Computed values

Rh3Pb2Se2 (R-3m) by r²SCAN -> superconducting energy gap 0.091 meV, London penetration depth λ_L 92 nm, ξ 550 nm, renormalized Sommerfeld coefficient γ_0(1 + λ_ep) 10 mJ/(K² mol of formula units), total DOS at the Fermi level (both spins) 0.41 per eV per atom, plasma frequency 2.6 eV
Nb2Ni (I4/mcm) by r²SCAN -> superconducting energy gap 0.97 meV, relative width of the superconducting gap distribution 34 %, London penetration depth λ_L 67 nm, ξ 34 nm, renormalized Sommerfeld coefficient γ_0(1 + λ_ep) 15 mJ/(K² mol of formula units), total DOS at the Fermi level (both spins) 1.17 per eV per atom